At the r2SCAN+rVV10 level, a (010) slab of Ca7Sb3O2 [Cmmm] shows a work function of 2.1 eV. At the r2SCAN+rVV10 with HSE06 band edges level, BAs(100) covered by AuZn(100) (remark: this method failed a lab check: a barrier's change between two metals on one substrate) shows an n-type Schottky barrier height of 1.71 eV and a p-type Schottky barrier height of 0.04 eV. According to DFT (r2SCAN), ZnAu4Y2 [C2/m] (remark: metallic, and in good metals electrons carry most of the heat) has a bulk modulus divided by modulus of rigidity of 4.46, a compressional wave velocity of 3.36 km/s, a transverse sound velocity of 1.40 km/s, a v_m of 1.58 km/s, a Debye temperature of 172 K and a minimum lattice contribution to the thermal conductivity of 0.46 W/(m K). According to r2SCAN+rVV10, a (10-1) slab of Al4SiO8 [P-1] has a surface ionization energy of 6.6 eV.